At the r2SCAN+U level, schneiderhöhnite (Fe<sub>4</sub>As<sub>5</sub>O<sub>13</sub>) shows an electron effective mass along a direction 3° from [110] of 31 m_e. At the r²SCAN level, a-Co<sub>49</sub>Fe<sub>33</sub>Nb<sub>18</sub> (remark: a learned potential made the glass) shows a harmonic specific heat at 100 K of 0.222 J/(g K), a harmonic specific heat at 150 K of 0.294 J/(g K), a harmonic specific heat at 200 K of 0.330 J/(g K), a harmonic specific heat at 250 K of 0.349 J/(g K), a harmonic specific heat at 300 K of 0.360 J/(g K) and a harmonic specific heat at 400 K of 0.372 J/(g K). At the r²SCAN level, V<sub>2</sub>GdO<sub>4</sub> [C2, #5] shows a Weiss temperature of -103 K. At the r²SCAN level, Al<sub>2</sub>Zn<sub>2</sub>Sc [I4/mmm, #139] shows a bulk modulus of 92 GPa.